Simulation summary

1. monoclinic WNb3Se8 (Cm, no. 8): r2SCAN+rVV10 E_exf per unit area 23.6 meV/Å^2, E_exf per atom 80 meV/atom, monolayer work function 5.60 eV, net magnetic moment of the monolayer 1 μB per formula unit
2. triclinic ordered Ga0.625Al0.375P0.625As0.375 (P1, no. 1), neutral interstitial F (F_i), 32-atom simulation cell, with respect to the elemental phases: r²SCAN E_form -2.4 eV
3. rhombohedral Fe2BiLaO6 (R3, no. 146): HSE06, on the structure from r2SCAN+U electronic dielectric constant 5.87
4. Pb12O17 (P1): r²SCAN mean atomic volume 18 Å³/atom
5. tetragonal Ga2Co3V (P4/mmm, no. 123): SOGGA (remark: without LO-TO splitting) highest-frequency Γ mode without LO–TO splitting 309 cm⁻¹
6. trigonal ordered FrMg0.5Zn0.5I3 (P-3m1, no. 164): r²SCAN mean atomic volume 42 Å³/atom
7. orthorhombic GaY2P (Cmcm, no. 63): r²SCAN resistivity temperature coefficient α at room temperature 0.37 % per K, resistivity ρ at T = 77 K 5.9 μΩ cm, lowest 8 nm nanowire resistivity among the three axes at room temperature 45 μΩ cm, current-weighted MFP at room temperature 7.4 nm, Drude relaxation time at room temperature 14 fs, electronic heat conductivity λe at room temperature by the Wiedemann–Franz–Lorenz law 19 W m-1 K-1
8. orthorhombic In2AgSbTe2 (Cmc21, no. 36), Ag-site vacancy (V_Ag), at the allowed chemical potentials that minimize its formation energy: r2SCAN+rVV10 with HSE06 band edges formation energy E_f of the defect with charge +1 for a Fermi level at the top of the valence band 0.74 eV, formation energy E_f of the defect with charge 0 for a Fermi level at the top of the valence band 0.48 eV, formation energy E_f of the defect with charge -1 for a Fermi level at the top of the valence band 0.54 eV
9. inverse spinel Fe2NiO4 (Imma, no. 74), transition: Curie: HSE06 fit to orders, Monte Carlo HSE06 Curie temperature by total-energy mapping 675 K [lab value: Fe2NiO4 (spinel, Fd-3m): Curie temperature 575 °C, or 848 K]
10. orthorhombic Cs3IF2 (Immm, no. 71): r2SCAN+rVV10 mean atomic volume 36 Å³/atom
11. orthorhombic PbIn4Sr3 (Cmcm, no. 63): r2SCAN+SOC (remark: The undoped crystal's own electrons and holes change the coefficient by 10 μV/K or more up to 10²⁰ per cm³ at 300 K, up to 10²¹ at 600 K and up to 10²¹ at 900 K, and the second set's often at heavier doping and lower temperature too. Those values hang on the overlap, and on giving electrons and holes the same relaxation time. r2SCAN can close a real gap. HSE06 gives these bands no gap) intrinsic Saa(300 K) 9 μV/K, intrinsic Saa(600 K) 14 μV/K, intrinsic Saa(900 K) 14 μV/K, undoped thermopower at room temperature with ∇T along b 2 μV/K, undoped thermopower at 600 K with ∇T along b 2 μV/K, undoped thermopower at 900 K with ∇T along b 1 μV/K
12. trigonal ordered ZnS0.5Te0.5 (P3m1, no. 156), ε_[0001] = +1.5%, uniaxial: sX-LDA computed direct band gap 0.869 eV
13. tetragonal CrSeI (I41md, no. 109): r2SCAN+rVV10 largest local moment 2.98 μB, saturation magnetisation μ_0M_s 0.45 T, energetic preference for ferromagnetism over the lowest-lying alternative ordering 22 meV per magnetic atom
14. orthorhombic ordered MnGaAl0.75In0.25 (Imm2, no. 44): r²SCAN (remark: doubtful) compression modulus 83 GPa
15. monoclinic CsAs3O8 (C2/c, no. 15): r²SCAN 1D u_rms(Cs) at 0 K 0.051 angstrom, 1D u_rms(As) at 0 K 0.034 angstrom, 1D u_rms(O) at 0 K 0.055 angstrom
16. rhombohedral Mo3Ta4 (R-3m, no. 166), (0001) slab, d_slab = 19.6 Å: r²SCAN surface energy γ 3.0 J/m2